DFT results

Within r2SCAN, Ti8V2Co (C2/m, No. 12) is found to have a Ti 3d partial density of states at the Fermi level per eV per Ti atom of 0.71, a V 3d partial density of states at the Fermi level per eV per V atom of 0.50 and a Co 3d partial density of states at the Fermi level per eV per Co atom of 0.28. Within r2SCAN, Y3AuIn3 (C2/m, No. 12) is found to have an Y 4d partial density of states at the Fermi level per eV per Y atom of 0.74, an Au 5d partial density of states at the Fermi level per eV per Au atom of 0.077, an In 5s partial density of states at the Fermi level per eV per In atom of 0.018 and an In 5p partial density of states at the Fermi level per eV per In atom of 0.26. Tl2AgMnCl6 (I4/m) was studied in r2SCAN+U+rVV10, where its Tl 6s partial density of states at the Fermi level per eV per Tl atom equals 0.00, its Tl 6p partial density of states at the Fermi level per eV per Tl atom equals 0.001, its Ag 4d partial density of states at the Fermi level per eV per Ag atom equals 0.25, its Mn 3d partial density of states at the Fermi level per eV per Mn atom equals 0.20 and its Cl 3p partial density of states at the Fermi level per eV per Cl atom equals 0.11. Within r2SCAN, La3Ag4Si4 (Immm) is found to have a La 5d partial density of states at the Fermi level per eV per La atom of 0.45, a La 4f partial density of states at the Fermi level per eV per La atom of 0.047, an Ag 4d partial density of states at the Fermi level per eV per Ag atom of 0.067 and a Si 3p partial density of states at the Fermi level per eV per Si atom of 0.27. SrY3Fe (Pm-3m, No. 221) was studied in r2SCAN, where its Sr 4d partial density of states at the Fermi level per eV per Sr atom equals 0.72, its Y 4d partial density of states at the Fermi level per eV per Y atom equals 0.74 and its Fe 3d partial density of states at the Fermi level per eV per Fe atom equals 0.28. Within r2SCAN, La2Mg3Ni2Al (Cm, No. 8) is found to have a La 5d partial density of states at the Fermi level per eV per La atom of 0.69, a La 4f partial density of states at the Fermi level per eV per La atom of 0.070, a Ni 3d partial density of states at the Fermi level per eV per Ni atom of 0.29 and an Al 3p partial density of states at the Fermi level per eV per Al atom of 0.43. Within r2SCAN, NbRuPt (Cmcm, No. 63) is found to have a Nb 4d partial density of states at the Fermi level per eV per Nb atom of 0.93, a Ru 4d partial density of states at the Fermi level per eV per Ru atom of 0.98 and a Pt 5d partial density of states at the Fermi level per eV per Pt atom of 0.41. Within r2SCAN, BaNi2SnSb (P4/nmm, No. 129) is found to have a Ba 5d partial density of states at the Fermi level per eV per Ba atom of 0.49, a Ni 3d partial density of states at the Fermi level per eV per Ni atom of 0.69, a Sn 5s partial density of states at the Fermi level per eV per Sn atom of 0.034, a Sn 5p partial density of states at the Fermi level per eV per Sn atom of 0.37, a Sb 5s partial density of states at the Fermi level per eV per Sb atom of 0.023 and a Sb 5p partial density of states at the Fermi level per eV per Sb atom of 0.52. Within r2SCAN, ZrMnNi6 (P4/mmm, No. 123) is found to have a Zr 4d partial density of states at the Fermi level per eV per Zr atom of 0.20, a Mn 3d partial density of states at the Fermi level per eV per Mn atom of 0.19 and a Ni 3d partial density of states at the Fermi level per eV per Ni atom of 0.57. Within r2SCAN, Bi2Pd3RhO8 (P-1) is found to have a Bi 6s partial density of states at the Fermi level per eV per Bi atom of 0.056, a Bi 6p partial density of states at the Fermi level per eV per Bi atom of 0.067, a Pd 4d partial density of states at the Fermi level per eV per Pd atom of 0.33, a Rh 4d partial density of states at the Fermi level per eV per Rh atom of 1.04 and an O 2p partial density of states at the Fermi level per eV per O atom of 0.16.